Computed values

HSE06 predicts that Sr<sub>3</sub>BC<sub>2</sub>H in No. 123 has a unit cell volume (Z = 1) of 129.4 Å³ and a volume per atom of 18.48 Å³.
PBEsol gives Al<sub>2</sub>Ir in No. 123 a unit cell volume of 50.58 Å³, a number of formula units Z of 1 and a volume per atom of 16.86 Å³.
r2SCAN gives BaLa3Au4 in Pm a unit cell volume (Z = 1) of 230.2 Å³ and a volume per atom of 28.78 Å³.
PET-OMat-S (machine-learned potential) predicts that MgMnSr<sub>2</sub>O<sub>2</sub>Se<sub>2</sub> in No. 8 has a unit cell volume (Z = 2) of 358.4 Å³ and a volume per atom of 22.40 Å³.